First-principles data

SiGe3C4 (P-43m) by LDA → unit-cell volume 90.68 Å³, number of formula units Z 1
PtSn3S7Se (R3m) by PBEsol → unit-cell volume (hexagonal axes) 828.4 Å³, number of atoms in the cell 36, volume per atom 23.01 Å³
Ba2GeP2 (P21/c) by r2SCAN+rVV10 → unit-cell volume (Z = 4) 588.2 Å³, volume per atom 29.41 Å³
AuCu5Al2 (I4/mmm) by r2SCAN+SOC → unit-cell volume (16 atoms) 206.9 Å³
Sr4TaNb3O14 (Amm2) by r2SCAN → unit-cell volume 617.1 Å³, number of formula units Z 2
antimony sesquioxide (P21/c) by MACE-MPA-0+D3(BJ) (machine-learned potential) → unit-cell volume 342.2 Å³, number of formula units Z 4, volume per atom 17.11 Å³
PbLaLuS4 (Pnma) by r2SCAN → unit-cell volume (Z = 4) 695.5 Å³
NaAsS2 (R-3) by r2SCAN → unit-cell volume (hexagonal axes) 1768 Å³, number of atoms in the cell 72
Sc2Pt2Au (P4/mbm) by r2SCAN → unit-cell volume 183.2 Å³, number of atoms in the cell 10, volume per atom 18.32 Å³
Li2CaGdF8 (I-4) by r2SCAN → unit-cell volume 293.8 Å³, number of formula units Z 2, volume per atom 12.24 Å³
CuGa3P2S2 (P-4m2) by MACE-MPA-0 (machine-learned potential) → unit-cell volume (8 atoms) 160.7 Å³
Ag7PbP3S12 (P21/c) by LDA → unit-cell volume 1833 Å³, number of atoms in the cell 92